Computed values

When cubic BaO$_6$SrZr$_2$ (Fm$\bar{3}$m) is calculated with PET-OMAD-S (machine-learned potential), the unit cell volume is 574.4 Å³, the number of formula units Z is 4 and the volume per atom is 14.36 Å³. We ran r2SCAN meta-GGA on cubic SeSn (Pm$\bar{3}$m) and found that its unit cell volume is 49.33 Å³ and its number of atoms in the cell is 2.